DFT results

monoclinic Li<sub>7</sub>Cr<sub>2</sub>O<sub>6</sub>F<sub>3</sub> (C2/m) by harmonic phonons (r2SCAN+U, with PBEsol+U's Born charges) -> lattice vibrational entropy at 298 K from r²SCAN+U harmonic phonons 275 J/(mol K), lowest phonon frequency at cell-doubling wave vectors (r2SCAN+U, negative if imaginary) 43 cm-1, r2SCAN+U top-to-bottom frequency ratio of the first phonon gap (1 if gapless) 1, max. phonon frequency at q = 0 (r2SCAN+U, without NAC) 735 cm-1, wavenumber of the largest imaginary mode at the r²SCAN+U level (written as negative, 0 if absent) 0 cm-1, lowest optical phonon frequency at Γ from r2SCAN+U (negative if imaginary) 81 cm-1
NH4OF5 (C2) by a learned potential, harmonic, on a structure that the potential relaxed and DFT didn't -> upper-to-lower edge frequency ratio of the lowest phonon band gap (machine-learning potential, 1 if no gap) 1.13, MLIP zero-point energy E<sub>ZPE</sub> 147.3 meV atom⁻¹, S<sub>vib</sub> (298 K, MLIP) 257 J/(mol K)
CeRh4B4 (P42/nmc) by PBEsol, quasi-harmonic to first order, at constant pressure, with the electrons' part, if any -> PBEsol specific heat at constant pressure at 300 K 191.7 J/(mol K)
rock-salt NaBr (Fm-3m) by DFT (PBEsol) -> mean linear expansion coefficient α at 300 K 39.72 ppm/K, overall Grueneisen parameter (T = 300 K) 1.670, C<sub>p</sub> at 300 K 51.48 J/(mol K), S(298.15 K) 86.34 J/(mol K) [experiment: linear thermal expansion coefficient = 42 10⁻⁶/K (300 K), Grüneisen parameter = 1.56, heat capacity = 51.92 J/(mol K) (cubic, single crystal), standard entropy = 86.82 J/(mol K) (B1, 298 K)]
cubic NaCaP (F-43m) by a learned potential, harmonic, on a structure that the potential relaxed and DFT didn't -> upper-to-lower edge frequency ratio of the lowest phonon band gap (machine-learning potential, 1 if no gap) 1, MLIP zero-point energy E<sub>ZPE</sub> 35.4 meV atom⁻¹, S<sub>vib</sub> (298 K, MLIP) 88.2 J/(mol K)
Zr5AlSn3 (P63/mcm) by PBEsol, quasi-harmonic to first order, at constant pressure, with the electrons' part, if any -> PBEsol specific heat at constant pressure at 300 K 218.7 J/(mol K)
rhombohedral CdGeN<sub>2</sub> (R3m) by DFT (PBEsol) -> S(298.15 K) 89.20 J/(mol K)
rhombohedral Cu<sub>3</sub>TeS<sub>3</sub>Br (R3m), element: Cu by PBEsol, harmonic -> ratio of upper to lower edge frequency of the lowest phonon band gap (PBEsol, 1 if no gap) 1.42, PBEsol zero-point energy 30.6 meV atom⁻¹, vibrational entropy at 298 K (PBEsol) 295.2 J/(mol K), constant-volume heat capacity at 298 K (PBEsol, harmonic approximation) 186.4 J/(mol K), PBEsol copper phonon band center 111 cm-1, PBEsol rms displacement of Cu along one axis at 298 K 0.151 Å